crystal & symmetry & functional & result \\
\hline
Si2GeC & C2/m & PBEsol & unit-cell volume (16 atoms) 243.3 Å³ \\
beta′-AgZn & Pm-3m & PBE+D3(BJ) & unit-cell volume 30.62 Å³; number of formula units Z 1 \\
Zn6GeO8 & Fm-3m & rigid-ion Morse (force field) & unit-cell volume (Z = 4) 582.1 Å³; volume per atom 9.702 Å³ \\
lead selenide (PbSe) & R-3m & r²SCAN+rVV10 & unit-cell volume (hexagonal axes) 380.8 Å³; number of atoms in the cell 12 \\
BaNi(CO3)2 & P-31c & r2SCAN & unit-cell volume (Z = 2) 245.4 Å³ \\
Y2ScPt6Pd3 intermetallic & C2/m & PET-MAD-S 1.6 (machine-learned potential) & unit-cell volume (Z = 2) 402.9 Å³ \\
SrCaAg intermetallic & I4mm & PET-OMat-S (machine-learned potential) & unit-cell volume 206.7 Å³; number of formula units Z 2 \\
AlSb & P63/mmc & LAK & unit-cell volume 96.55 Å³; number of formula units Z 2; volume per atom 24.14 Å³ \\
Si4Sn3Ge & Pm & GFN1-xTB (tight binding) & unit-cell volume 206.5 Å³; number of formula units Z 1 \\
Ni4IrN & Cmmm & r2SCAN & unit-cell volume (24 atoms) 258.7 Å³ \\
terbium manganese silicide (TbMn9Si4) & I4/mcm & PBE & unit-cell volume (Z = 4) 711.2 Å³ \\
cobalt nickel gallium telluride (CoNi4GaTe2) & R-3m & r2SCAN & unit-cell volume (hexagonal axes, 24 atoms) 364.6 Å³ \\
Ta10W intermetallic & C2/m & r2SCAN & unit-cell volume (Z = 2) 392.0 Å³ \\
Sr5CaPb3 intermetallic & Imm2 & r2SCAN & unit-cell volume 763.7 Å³; number of formula units Z 2; volume per atom 42.43 Å³ \\
vanadium bromide (VBr2) & P-3m1 & r²SCAN+U+rVV10 & unit-cell volume (3 atoms) 76.74 Å³ \\
Ga5PAs4 & I-4m2 & HSE06 & unit-cell volume 448.1 Å³; number of formula units Z 2; volume per atom 22.41 Å³ \\
palladium fluoride (PdF3) & R-3c & PET-OMat-S (machine-learned potential) & unit-cell volume (hexagonal axes, 24 atoms) 331.5 Å³; volume per atom 13.81 Å³ \\
Ba2SnIrO6 & Fm-3m & r2SCAN & unit-cell volume 543.2 Å³; number of atoms in the cell 40; volume per atom 13.58 Å³ \\
cadmium aluminum oxide (CdAl4O7) & C2/c & r2SCAN & unit-cell volume 584.2 Å³; number of formula units Z 4 \\
Ti2TaPt intermetallic & P42/mmc & r2SCAN & unit-cell volume 130.7 Å³; number of formula units Z 2 \\
P & Pm-3m & optB88-vdW & unit-cell volume 15.14 Å³; number of atoms in the cell 1 \\
ZnSO4 & Cmcm & HSE06 & unit-cell volume 272.9 Å³; number of formula units Z 4; volume per atom 11.37 Å³ \\
Al2GaSe2S & Cm & PET-OMat-S+D3(BJ) (machine-learned potential) & unit-cell volume 563.5 Å³; number of atoms in the cell 24 \\
Ag2CdGeS2Se2 & C2 & HSE06 & unit-cell volume 397.9 Å³; number of formula units Z 2; volume per atom 24.87 Å³ \\